{"compound": "Mo2NbTaB4", "space_group": "Amm2, #38", "method": "r²SCAN", "absorption of a small sphere in water (400 to 700 nm) [μm²/μm³]": 14, "absorption of a small sphere in water (700 to 1350 nm) [μm²/μm³]": 5.0}
{"compound": "Ru4Hf3P4", "space_group": "Immm, #71", "method": "r²SCAN", "absorption of a small sphere in water (400 to 700 nm) [μm²/μm³]": 11, "absorption of a small sphere in water (700 to 1350 nm) [μm²/μm³]": 5.3}
{"compound": "Al2Pd2Sc", "space_group": "C2/m, #12", "method": "r²SCAN", "absorption of a small sphere in water (400 to 700 nm) [μm²/μm³]": 16, "absorption of a small sphere in water (700 to 1350 nm) [μm²/μm³]": 6.0}
{"compound": "Ta2Ge", "space_group": "I4/mcm", "method": "r²SCAN", "absorption of a small sphere in water (400 to 700 nm) [μm²/μm³]": 11, "absorption of a small sphere in water (700 to 1350 nm) [μm²/μm³]": 5.7}